QSGW run on Ag2MgGeTe4 (I-4, tetragonal) finished: lowest direct quasiparticle bandgap at the QSGW level = 1.60 eV